First-principles data

Formula  Symmetry  Functional  Unscreened free-carrier plasma energy ħω_p [eV]  Lowest bulk plasmon energy [eV]  Solar absorptance α_s (opaque) [%]  Visible light transmission (VLT) through a 10 nm film [%]  Energy width ΔE of the hyperbolic window [eV]  Average interband ε₂ between 800 and 2500 nm
YScAs2  R-3m  DFT (r2SCAN)  2.22  16.62  60  35  0.00  6.8